intermetallic FeCo₃ (C2/m, no. 12) by r²SCAN -> energy above the hull (EAH) 10 meV/atom, cohesive energy 4.81 eV per atom, electronic DOS g(EF) 0.72 per eV per atom, Sommerfeld constant without mass enhancement 6.80 mJ/(mol K²), crystal density 8.64 g cm⁻³